DFT results

full-Heusler TiAlRu$_{2}$ / MACE-MPA-0 (machine-learned potential) / unit cell volume (Z = 4) 228.0 Å³
Pd$_{9}$Ge$_{2}$Te$_{6}$ (space group No. 8) / r2SCAN meta-GGA / unit cell volume 736.4 Å³ / number of atoms in the cell 34